Calculated properties

With r²SCAN+D4, we obtain for cubic methane (CH₄) (I4̄3m, no. 217) a magnetic moment of 0.00 μB/formula unit.

With WC, we obtain for tetragonal EuPdAgAs₂ (P4/nmm, no. 129) (remark: another spin order may be lower) a magnetic moment of 6.82 μB/formula unit.

Calculations on orthorhombic Ni₁₉O₂₁ (Immm, no. 71) with r²SCAN+U (remark: the magnetic order is undecided) yield a magnetic moment of 0.02 μB/formula unit.

With r2SCAN, we obtain for orthorhombic Na₂SrOsO₅ (Immm, no. 71) a magnetic moment of 0.00 μB/formula unit.